First-principles data

formula; symmetry; system; functional; min. Eg^dir (G0W0, r2SCAN start) [eV]; energy difference between the lowest direct and fundamental quasiparticle gaps (G₀W₀, r²SCAN starting point) [eV]; expt.
chalcopyrite cadmium tin diphosphide; -; start: r²SCAN; G0W0 from r²SCAN; 1.35; 0.00; band gap = 1.16 eV (chalcopyrite)
OsGa2; Fddd; start: r²SCAN; G0W0 from r²SCAN; 1.24; 0.23; -